Simulation summary

When AuPd (Pmmn) is calculated with PET-OMAD-S (machine-learned potential), the lowest zone-center optical phonon frequency (negative if imaginary) is 78.29 1/cm, the directionally averaged linear coefficient of thermal expansion (CTE) at room temperature is 11.74 ×10⁻⁶ K⁻¹, the Grüneisen constant γ at room temperature is 2.476, the constant-pressure heat capacity at room temperature is 49.56 J/(mol K) and the absolute entropy at 298.15 K is 79.76 J/(mol K).

We ran PBEsol+DMFT on the WRu2Al (110) surface (P4/mmm) (4.2 Å thick film) and found that its linear specific heat coefficient γ is 5.716 mJ/(mol K²).

We ran r2SCAN on Zr2Cu2Si3 (Cmcm) and found that its E_above_hull is 46 meV/atom, its cohesive energy of the solid is 5.33 eV atom⁻¹, its total density of states (TDOS) at EF is 0.30 per eV per atom, its bare linear specific-heat coefficient γb is 4.97 mJ/(mol K²) and its ρ is 6.14 g cm⁻³.

We ran r2SCAN+rVV10 on K6TcP4 (P6_3mc) and found that its E_above_hull is 0.0 meV/atom, its cohesive energy of the solid is 2.88 eV atom⁻¹, its total density of states (TDOS) at EF is 0.46 per eV per atom, its bare linear specific-heat coefficient γb is 11.8 mJ/(mol K²) and its ρ is 2.24 g cm⁻³.

When Al2TaNbSe8 (Immm) is calculated with PBEsol+DMFT, the linear specific heat coefficient γ is 4.73 mJ/(mol K²).

When FrAmPo2 (R-3m) is calculated with r2SCAN+rVV10, the E_above_hull is 21 meV/atom, the total density of states (TDOS) at EF is 0.84 per eV per atom, the bare linear specific-heat coefficient γb is 7.96 mJ/(mol K²), the ρ is 8.23 g cm⁻³ and the spin-orbit-corrected formation energy per atom is -1.116 eV atom⁻¹.

When TaPtSi (Pnma) is calculated with PET-OMAD-S (machine-learned potential), the lowest zone-center optical phonon frequency (negative if imaginary) is 72.09 1/cm, the directionally averaged linear coefficient of thermal expansion (CTE) at room temperature is 9.310 ×10⁻⁶ K⁻¹, the Grüneisen constant γ at room temperature is 2.363, the constant-pressure heat capacity at room temperature is 69.36 J/(mol K) and the absolute entropy at 298.15 K is 99.06 J/(mol K).

When TiO (P-62m) is calculated with PBEsol+DMFT, the linear specific heat coefficient γ is 0.522 mJ/(mol K²).

When La6Ru2Zn (C2/m) is calculated with r2SCAN, the E_above_hull is 56 meV/atom, the cohesive energy of the solid is 4.43 eV atom⁻¹, the total density of states (TDOS) at EF is 0.88 per eV per atom, the bare linear specific-heat coefficient γb is 18.72 mJ/(mol K²) and the ρ is 7.23 g cm⁻³.

We ran PBEsol+DMFT on Co4IrRhSi2 (P-4m2) and found that its linear specific heat coefficient γ is 188.40 mJ/(mol K²).

When NiRhIr (Imm2) is calculated with r2SCAN, the E_above_hull is 36 meV/atom, the cohesive energy of the solid is 5.72 eV atom⁻¹, the total density of states (TDOS) at EF is 1.27 per eV per atom, the bare linear specific-heat coefficient γb is 8.97 mJ/(mol K²), the ρ is 15.22 g cm⁻³ and the spin-orbit-corrected formation energy per atom is 0.002 eV atom⁻¹.

We ran r2SCAN on Sc3Ni6Ge2 (Im-3m) and found that its E_above_hull is 20 meV/atom, its cohesive energy of the solid is 4.94 eV atom⁻¹, its total density of states (TDOS) at EF is 0.53 per eV per atom, its bare linear specific-heat coefficient γb is 13.6 mJ/(mol K²) and its ρ is 6.82 g cm⁻³.